Crystal & Symmetry & Case & Theory & Remark & Electron effective mass [m_e] & experiment \\
\hline
ordered ScIn$_{0.5}$Ga$_{0.5}$O$_{3}$ & R3, No. 146 & -1% uniaxial strain along [0001] & PBE & - & 0.39 & - \\
ordered Cd$_{0.5}$Hg$_{0.5}$Co$_{2}$O$_{4}$ & F-43m, No. 216 & - & revPBE & - & 0.81 & - \\
rock-salt CaS & Fm-3m & +2.4% uniaxial strain along [001], other dimensions held & GLLB-SC & doubtful & 0.44 & - \\
C & Fd-3m & -1.6% biaxial strain in the (001) plane & PBEsol & - & 0.39 & unstrained C (diamond, Fd-3m): electron mass = 0.386 m_e (single crystal, conductivity, time-resolved cyclotron resonance) \\
GeSiO4 & Cmmm & - & PBEsol & - & 0.35 & - \\
CaF2 & Fm-3m & -2% biaxial strain in the (001) plane & PBEsol & - & 0.55 & - \\
In$_{3}$AsSe$_{3}$ & P3m1, No. 156 & - & r2SCAN & - & 0.10 & - \\
MgO (magnesia) & Fm-3m, No. 225 & +4.5% shear strain between [001] and [110] & r2SCAN & - & 0.37 & - \\
InAlN2 & R3m & - & PBEsol & - & 0.13 & - \\
β-strontium cyanamide & R-3m, No. 166 & +1.6% biaxial strain in the (0001) plane, other dimensions held & PBEsol & - & 0.59 & - \\
InNaSe$_{2}$ & R-3m, No. 166 & - & TASK & - & 0.42 & - \\
AgScS$_{2}$ & P3m1, No. 156 & - & PBEsol & - & 0.82 & - \\
ordered In$_{0.5}$Ga$_{0.5}$AlO$_{3}$ & Cm, No. 8 & - & AM05 & - & 0.28 & - \\
antifluorite sodium selenide & - & at 0.5 GPa & PBEsol & - & 0.23 & - \\
ZnIBr & Pmmn, No. 59 & - & r²SCAN+D4 & - & 0.29 & - \\
MgZnO2 & P4/mmm & +2.4% biaxial strain in the (001) plane & PBE & - & 0.23 & - \\
YTlSe$_{2}$ & I4/mcm, No. 140 & - & vdW-DF2 & - & 0.50 & - \\
zinc-blende cadmium telluride & - & -2.4% biaxial strain in the (001) plane & PBEsol & - & 0.06 & unstrained CdTe (zincblende, F-43m): electron mass = 0.096 m_e (298 K) \\
ordered K$_{2}$Te$_{0.25}$Se$_{0.75}$ & Pm-3m, No. 221 & - & PBEsol & - & 0.31 & - \\
berndtite (tin(IV) sulfide) & P-3m1, No. 164 & -0.5% biaxial strain in the (0001) plane & PBE+D3(BJ) & - & 0.38 & - \\
cubic rubidium telluride & - & - & PBE & - & 0.30 & - \\
CaKIBr$_{2}$ & Cmcm, No. 63 & - & r²SCAN+rVV10 & - & 0.85 & - \\
Li3AgCl4 & Pm-3m & - & PBEsol & - & 0.32 & - \\
ordered Hf$_{0.5}$Zr$_{0.25}$Ti$_{0.25}$O$_{2}$ & P2, No. 3 & - & r2SCAN & - & 0.99 & - \\
ZnH2O2 & P-3m1 & - & GLLB-SC & - & 0.39 & - \\
wurtzite BeO & P63mc & - & PBEsol & - & 0.60 & - \\
cuprite (copper(I) oxide) & - & -1% biaxial strain in the (001) plane & SCAN & - & 0.93 & unstrained Cu2O (Pn-3m): electron mass = 0.96 m_e \\
alpha-germanium monotelluride & - & +1.6% biaxial strain in the (0001) plane, other dimensions held & r2SCAN & - & 0.23 & - \\
ScInN2 & R-3m & - & SCAN & - & 0.72 & - \\
tetragonal scheelite BVO & - & - & r2SCAN & - & 1.36 & - \\
wurtzite ZnO & P63mc & +1% biaxial strain in the (0001) plane & AM05 & - & 0.15 & unstrained ZnO (wurtzite, P63mc): electron mass = 0.24 m_e \\
TaAcRa$_{2}$O$_{6}$ & R3, No. 146 & - & r2SCAN & - & 0.38 & - \\